First-principles data

monoclinic Ge1 Hf4 Sb7 (space group Pm, no. 6)
functional: r²SCAN
n(Sb 5s) per atom summed over filled states: 1.6
Sb 5s-band center vs. E<sub>F</sub> (occupied states): -9.63 eV
n(Sb 5p) per atom summed over filled states: 3.4
Sb 5p-band center vs. E<sub>F</sub> (occupied states): -3.32 eV

tetragonal Ag1 Ba4 Mg1 (space group P4/mmm, no. 123)
functional: r²SCAN
n(Ba 5p) per atom summed over filled states: 6.0
Ba 5p-band center vs. E<sub>F</sub> (occupied states): -14.54 eV
n(Ag 4d) per atom summed over filled states: 9.9
Ag 4d-band center vs. E<sub>F</sub> (occupied states): -4.74 eV

Pd7B3 (space group P63mc)
functional: r²SCAN
n(Pd 4d) per atom summed over filled states: 9.2
Pd 4d-band center vs. E<sub>F</sub> (occupied states): -3.44 eV
n(B 2p) per atom summed over filled states: 2.3
B 2p-band center vs. E<sub>F</sub> (occupied states): -4.82 eV

rhombohedral Al7 Ca2 Cu2 Y1 (space group R-3m, no. 166)
functional: r²SCAN
n(Y 4d) per atom summed over filled states: 2.1
Y 4d-band center vs. E<sub>F</sub> (occupied states): -2.29 eV
n(Cu 3d) per atom summed over filled states: 9.7
Cu 3d-band center vs. E<sub>F</sub> (occupied states): -3.84 eV
n(Al 3p) per atom summed over filled states: 2.6
Al 3p-band center vs. E<sub>F</sub> (occupied states): -3.13 eV

hexagonal In3 Ni2 Pd1 Y3 (space group P-62m, no. 189)
functional: r²SCAN
n(Y 4d) per atom summed over filled states: 2.1
Y 4d-band center vs. E<sub>F</sub> (occupied states): -2.00 eV
n(Ni 3d) per atom summed over filled states: 8.9
Ni 3d-band center vs. E<sub>F</sub> (occupied states): -1.56 eV
n(Pd 4d) per atom summed over filled states: 9.3
Pd 4d-band center vs. E<sub>F</sub> (occupied states): -3.32 eV

tetragonal Co2 Te1 Y5 (space group I4/mcm, no. 140)
functional: r²SCAN
n(Te 5p) per atom summed over filled states: 4.5
Te 5p-band center vs. E<sub>F</sub> (occupied states): -4.42 eV

tetragonal As3 Hf1 La2 Rh4 (space group P-4m2, no. 115)
functional: r²SCAN
n(La 5d) per atom summed over filled states: 2.2
La 5d-band center vs. E<sub>F</sub> (occupied states): -2.72 eV
n(La 4f) per atom summed over filled states: 0.2
La 4f-band center vs. E<sub>F</sub> (occupied states): -2.02 eV
n(Hf 5d) per atom summed over filled states: 2.9
Hf 5d-band center vs. E<sub>F</sub> (occupied states): -2.95 eV

rhombohedral In3 Pd3 Zn1 (space group R-3m, no. 166)
functional: r²SCAN
n(In 5p) per atom summed over filled states: 2.2
In 5p-band center vs. E<sub>F</sub> (occupied states): -3.56 eV